compound & space group & case & functional & result \\
\hline
trigonal BaFeH8Mg2 & P-3m1 & - & r2SCAN & vibrational entropy at 50 K 11 J/(mol K); vibrational entropy at 100 K 40 J/(mol K); vibrational entropy at 200 K 95 J/(mol K); vibrational entropy at 298 K 143 J/(mol K); vibrational entropy at 600 K 270 J/(mol K); vibrational entropy at 1000 K 394 J/(mol K) \\
orthorhombic InNi2Zr2 & Cmmm & - & r2SCAN & E_hull 33 meV per atom; cohesive energy 5.13 eV/atom; electronic DOS g(EF) 0.63 per eV per atom; unrenormalised electronic heat capacity coefficient 7.45 mJ/(mol K²); mass per unit volume 7.81 g/cm^3 \\
tetragonal Mn2P2Zr & I4/mmm & (100) surface plane, film 5.7 angstroms in thickness & PBEsol+DMFT & electronic specific-heat coefficient γ 57.45 mJ/(mol K²) \\
tetragonal As2Co2Sr & I4/mmm & - & PBEsol+DMFT & electronic specific-heat coefficient γ 26.835 mJ/(mol K²) \\